amorphous Zr2Al2O7, interstitial Ag / HSE06 hybrid DFT (remark: this method missed its lab check; a learned potential made the glass; only 3 of 6 sites gave a value) / standard deviation of the vertical +1 → 0 trap level above the valence band edge, taken over sites 0.08 eV